DFT-r2SCAN predicts that bcc elemental antimony has a unit cell volume (2 atoms) of 53.61 Å³ and a volume per atom of 26.81 Å³.